Simulation summary

Formula  Space group  Theory  Result
K₃NbSe₂Te₂  Fmm2  r2SCAN  unit cell volume (Z = 4) 1168 Å³; volume per atom 36.52 Å³
LaIrPtSi₂  P4/nmm  r2SCAN  unit cell volume (Z = 2) 178.7 Å³